DFT results

[r2SCAN] orthorhombic BaMg2O3 in Immm (remark: without LO-TO splitting): highest zone-center phonon frequency = 526 cm⁻¹
[r2SCAN] rhombohedral Ba3Ru2O9 in R-3c (remark: without LO-TO splitting): highest zone-center phonon frequency = 762 cm⁻¹